Calculated properties

crystal	symmetry	system	theory	remark	result
monoclinic CuHfTaTe5	C2/m	-	r²SCAN+rVV10	-	cell volume per atom 28.4 Å³ per atom
orthorhombic HfZr3	Pmmn	-	r²SCAN	-	reflectance at a wavelength of 450 nm 60 %; reflectance at a wavelength of 550 nm 63 %; reflectance at a wavelength of 633 nm 61 %; reflectance at a wavelength of 650 nm 61 %
Fe2TiO5	C2/m	-	r²SCAN+U	-	G-modulus 50 GPa; elastic modulus (E) 132 GPa
trigonal RbPbMn2Cl8	P-3	-	r²SCAN+U+rVV10	-	VB effective density of states at 300 K 4.2e+20 cm⁻³; splitting between the top valence band and the next same-spin band 0.00 eV; energy separation between the spin-up and spin-down valence-band maxima 0.21 eV
amorphous Al0.42Zn0.28Si0.24P0.06O1.54	-	-	r²SCAN with HSE06's shift	a learned potential made the glass	computed Tauc bandgap Eg 4.753 eV; refractive index at 633 nm 1.656
tetragonal Ti4Mn3Rh	P4/mmm	-4.5% uniaxial deformation along [110]	r²SCAN	doubtful	elastic strain energy 17.09 meV per atom
hexagonal DyCo3NiC	P6/mmm	-	r²SCAN	-	heat of formation -0.12 eV atom⁻¹
triclinic K2Au2SnS4	P-1	hole transport	HSE06 + SOC	-	thermoelectric power (TEP) at 300 K with doping of 1e+18 per cubic centimetre 521 uV/K; thermoelectric power (TEP) at 300 K with doping of 1e+19 per cubic centimetre 324 uV/K; thermoelectric power (TEP) at 300 K with doping of 1e+20 per cubic centimetre 143 uV/K; thermoelectric power (TEP) at 300 K with doping of 1e+21 per cubic centimetre 29 uV/K